DFT results

We ran r2SCAN meta-GGA on LaAg3Al2 (space group P6/mmm) and found that its cell volume is 121.3 Å³ and its number of formula units Z is 1.